Y$_5$MgCu$_4$ in P4/mmm, tetragonal by r2SCAN => occupation n_4d per Y atom 2.3, centre of gravity of the occupied Y 4d states with respect to the Fermi energy -1.82 eV, occupation n_3d per Cu atom 9.7, centre of gravity of the occupied Cu 3d states with respect to the Fermi energy -3.15 eV
BaSr$_2$CdTe$_4$ in Cmmm, orthorhombic by r2SCAN => directional harmonic mean hole mass ⟨1/m$_h$*⟩⁻¹ 0.411 m0
AgAuTe$_2$ in C2/m, monoclinic by r2SCAN+rVV10 => unscreened Drude plasma frequency ħω_p 5.07 eV, smallest eigenvalue of the unscreened plasma frequency tensor 3.18 eV, lowest plasmon energy 14.80 eV, localised surface plasmon Q factor (−ε$_1$/ε$_2$) for 633 nm light 0.37, solar absorptance α$_s$ (opaque) 37 %, fraction of daylight transmitted by a 10-nm-thick film 35 %
CsAsP2Se7 in C2 by r2SCAN+rVV10 shifted to the HSE06 gap => static refractive index n(0) 2.75, high-frequency dielectric constant ε$_∞$ 7.57, refractive index n (λ = 589 nm) 3.19, optical anisotropy Δn in the long-wavelength limit 0.266, birefringence at 589 nm 0.538, E$_{onset}$ (direct absorption, α = 1/μm) 2.37 eV
BiTeF in P63mc by r2SCAN => lowest ω$_{opt}$(Γ) (< 0 if imaginary) 10.26 cm^-1, ε$_∞$ (isotropic average) 8.083, directionally averaged long-wavelength refractive index 2.843
YPd$_2$Zn in P6$_3$/mmc, hexagonal by r2SCAN => width of the energy range where the principal components of Re ε differ in sign 0.00 eV, interband ε$_2$ averaged over 800–2500 nm 40
In$_2$Al$_2$PSb$_3$ in P3m1, trigonal by PBEsol => lowest ω$_{opt}$(Γ) (< 0 if imaginary) 30.61 cm^-1
Sr$_2$NF in Fd$\bar{3}$m, cubic, substitutional S impurity at the F site by r2SCAN with HSE06 band edges (remark: further charges may be stable) => ZPL of the conduction-band-to-defect transition (initial charge state 0) 1.66 eV, reorganization energy for electron capture by the q = 0 defect 0.63 eV, average vibrational quantum for electron capture by a centre of charge 0 40 meV, Huang–Rhys factor S (lower bound, electron capture, q = 0) 15.8, classical electron capture barrier for charge state 0 0.41 eV, PL band maximum ħω_max for radiative capture of a CBM electron in charge state 0 1.03 eV
Sc$_6$As$_3$P$_2$S in C2/m, monoclinic by r2SCAN => maximum ρλ over the transport axes 38.2 ×10⁻¹⁶ Ω m²
MgYPt$_2$Al$_2$ in P$\bar{3}$m1, trigonal by r2SCAN+rVV10 => theoretical band gap 0.00 eV
Fr3BAs2 in C2/c by r2SCAN+rVV10 => As quadrupolar coupling constant C$_Q$ (absolute value) 22.9 MHz, highest As NQR frequency 12.0 MHz
trigonal La$_2$O$_3$ (0001) with a hexagonal PtSn (10$\bar{1}$0) overlayer by r2SCAN+rVV10 => minimum interfacial distance 2.08 Å, interfacial dipole shift 1.05 eV